* Sc3Cu4Ga4 (Immm): r2SCAN energy of formation -0.46 eV per atom
* Cu2PdSiS4 (I-42m): r2SCAN energy of formation -0.46 eV per atom